Simulation summary

Li2Co3F8 (C2/m) / r2SCAN+U / ΔHf: -2.56 eV atom⁻¹
MgZr2Ir2 (Immm) / DFT (r2SCAN) / ΔHf: -0.75 eV atom⁻¹
V2MoSi (P42/mmc) / hybrid DFT (HSE06) / ΔHf: -0.54 eV atom⁻¹
UPt2Si2 (I4/mmm) / DFT (PBEsol) / ΔHf: -0.71 eV atom⁻¹
Hf2AuGa3 (Cm) / DFT (r2SCAN) / ΔHf: -0.51 eV atom⁻¹
Cs3NaCr2Cl9 (P-3m1) / r2SCAN+U+rVV10 / ΔHf: -1.90 eV atom⁻¹
YCo3B2 (P6/mmm) / DFT (r2SCAN) / ΔHf: -0.40 eV atom⁻¹
Ba2AgSbO6 (I4/m) / SevenNet-0+D3(BJ) (machine-learned potential) / ΔHf: -1.81 eV atom⁻¹